Simulation summary

cesium lanthanum tin bromide (CsLaSnBr6) (P312) was studied in r²SCAN+rVV10, where its cell volume equals 379.9 Å³ and its number of formula units Z equals 1.
Within SCAN, bcc W is found to have a cell volume (2 atoms) of 30.90 Å³.
intermetallic PdCu6Zn (Fm-3m) was studied in DFT (r2SCAN), where its cell volume equals 389.8 Å³ and its number of atoms in the cell equals 32.
intermetallic Ti2MoCr3 (P4/mmm) was studied in DFT (PBEsol), where its cell volume equals 79.97 Å³ and its number of atoms in the cell equals 6.
Be3BC (R-3m) was studied in DFT (r2SCAN), where its cell volume (hexagonal axes, Z = 6) equals 204.9 Å³.
Within DFT (PBEsol), CaCN2 (C2/m) is found to have a cell volume of 114.4 Å³ and a number of atoms in the cell of 8.
Within DFT (LDA), NbMnAl2 (Imm2) is found to have a cell volume of 109.3 Å³ and a number of atoms in the cell of 8.
Within DFT (LDA), intermetallic RuAu (P-3m1) is found to have a cell volume of 60.28 Å³ and a number of formula units Z of 2.